tetragonal Al₅Zn₂Zr (I4/mmm) by DFT (r2SCAN) => permittivity at 633 nm (ε1) -11, permittivity at 633 nm (ε2) 28
trigonal Au₆Ca₂Cu (P-3m1) by DFT (r2SCAN) => permittivity at 633 nm (ε1) -12, permittivity at 633 nm (ε2) 13
rhombohedral AlBaPdSr (R3m) by r2SCAN+rVV10 => permittivity at 633 nm (ε1) -8.3, permittivity at 633 nm (ε2) 7.9
rhombohedral Ca₂PSr (R-3m) by r2SCAN+rVV10 => permittivity at 633 nm (ε1) -1.1, permittivity at 633 nm (ε2) 4.4
orthorhombic Ge₄La₂NiRh (Amm2) by DFT (r2SCAN) => permittivity at 633 nm (ε1) 0.74, permittivity at 633 nm (ε2) 15
Tl5TaSe6 (C2/m) by r2SCAN+rVV10 => permittivity at 633 nm (ε1) 8.3, permittivity at 633 nm (ε2) 12
orthorhombic CoZr₃ (Pnma) by DFT (r2SCAN) => permittivity at 633 nm (ε1) -1.3, permittivity at 633 nm (ε2) 24
rhombohedral MnTi₂V₃ (R-3m) by DFT (r2SCAN) => permittivity at 633 nm (ε1) -0.60, permittivity at 633 nm (ε2) 40
hexagonal B₂CaRh₃ (P6/mmm) by DFT (r2SCAN) => permittivity at 633 nm (ε1) -0.70, permittivity at 633 nm (ε2) 18
tetragonal Ir₄RhTi₅ (P4/mmm) by DFT (r2SCAN) => permittivity at 633 nm (ε1) 14, permittivity at 633 nm (ε2) 25
CaNiRh2C (P4/mmm) by DFT (r2SCAN) => permittivity at 633 nm (ε1) -6.5, permittivity at 633 nm (ε2) 25
ScFeRuSi2 (I-4m2) by DFT (r2SCAN) => permittivity at 633 nm (ε1) 0.68, permittivity at 633 nm (ε2) 19
orthorhombic Au₆Pd₅Sn (Immm) by DFT (r2SCAN) => permittivity at 633 nm (ε1) -9.2, permittivity at 633 nm (ε2) 15
NbCuGa2 (P4/mmm) by DFT (r2SCAN) => permittivity at 633 nm (ε1) 9.3, permittivity at 633 nm (ε2) 15
BaSrAuAl (R3m) by r2SCAN+rVV10 => permittivity at 633 nm (ε1) -7.3, permittivity at 633 nm (ε2) 9.1
monoclinic Al₂InPd₈ (C2/m) by DFT (r2SCAN) => permittivity at 633 nm (ε1) -7.7, permittivity at 633 nm (ε2) 16
La6IrPd5 (Immm) by DFT (r2SCAN) => permittivity at 633 nm (ε1) 4.0, permittivity at 633 nm (ε2) 18
orthorhombic Al₅CrRu₆ (Cmmm) by DFT (r2SCAN) => permittivity at 633 nm (ε1) -5.2, permittivity at 633 nm (ε2) 27
Ca2MgPd2 (C2/c) by DFT (r2SCAN) => permittivity at 633 nm (ε1) -9.6, permittivity at 633 nm (ε2) 8.9
monoclinic CS₂Ti₆ (C2/m) by DFT (r2SCAN) => permittivity at 633 nm (ε1) 0.20, permittivity at 633 nm (ε2) 21
cubic RuW₃ (Pm-3n) by DFT (r2SCAN) => permittivity at 633 nm (ε1) -1.3, permittivity at 633 nm (ε2) 34
orthorhombic Cu₃GaLa₂ (Fmmm) by DFT (r2SCAN) => permittivity at 633 nm (ε1) -11, permittivity at 633 nm (ε2) 9.2
Mg5Sn6 (C2/m) by DFT (r2SCAN) => permittivity at 633 nm (ε1) 1.6, permittivity at 633 nm (ε2) 24
orthorhombic AuBa₂Se (Cmcm) by r2SCAN+rVV10 => permittivity at 633 nm (ε1) 4.2, permittivity at 633 nm (ε2) 2.0